Computed values

- CaFeIn5 (P4/mmm): r2SCAN magnetic moment per formula unit 0.00 μB
- monoclinic Bi3SbTe6 (P21/m): r2SCAN magnetic moment per formula unit 0.00 μB
- orthorhombic MnAu2Al (Pmmm): TM magnetic moment per formula unit 0.00 μB
- orthorhombic MnCl2·H2O (Pnma): r²SCAN+U+rVV10 magnetic moment per formula unit 0.00 μB
- MnCo2Al (Pm-3m): mBEEF (remark: another spin order may be lower) magnetic moment per formula unit 4.78 μB
- orthorhombic Ag2SiTeS2 (Cmc21): HSE06+D3 magnetic moment per formula unit 0.00 μB
- SrY2Mg9 (R-3m): r2SCAN magnetic moment per formula unit 0.00 μB
- hexagonal Cr3AlN2 (P63/mmc): LDA (remark: another spin order may be lower) magnetic moment per formula unit 4.34 μB
- orthorhombic TiFePd4 (Cmmm): r2SCAN magnetic moment per formula unit 3.1 μB
- monoclinic Na2Ti3O7 (P21/m): r²SCAN+rVV10 magnetic moment per formula unit 0.00 μB
- orthorhombic Cd2OS (Pmc21): HSE06 magnetic moment per formula unit 0.00 μB
- tetragonal Sr2TaMoO6 (I4/m): HSE06 magnetic moment per formula unit 0.00 μB
- Ti24W32C39 (R-3m): r2SCAN magnetic moment per formula unit 0.00 μB
- alpha-Sr2VO4: r²SCAN+U magnetic moment per formula unit 0.00 μB
- tetragonal NbVCo2 (P4/mmm): PBEsol (remark: doubtful) magnetic moment per formula unit 0.70 μB
- rhombohedral Ag3Au3Ge10P12 (R3m): r²SCAN+rVV10 magnetic moment per formula unit 0.00 μB
- orthorhombic LiAgMnTe2 (Fdd2): r2SCAN magnetic moment per formula unit 0.00 μB
- orthorhombic Fe8Ga (Immm): r2SCAN (remark: another spin order may be lower) magnetic moment per formula unit 21.00 μB
- cubic Gd3AlC (Pm-3m): LDA (remark: other calculations of this phase find no net moment) magnetic moment per formula unit 21.22 μB
- rhombohedral KBrO3 (R3m): r2SCAN magnetic moment per formula unit 0.00 μB
- hexagonal LiSi2N3 (P61): r2SCAN magnetic moment per formula unit 0.00 μB
- tetragonal PbMg3Zn12Te16 (I-4m2): HSEsol magnetic moment per formula unit 0.00 μB
- Os2MnSi (Fm-3m): r2SCAN magnetic moment per formula unit 0.00 μB
- cubic perovskite KMnF3 (Pm-3m): B3LYP (remark: in its own antiferromagnetic order) magnetic moment per formula unit 0.00 μB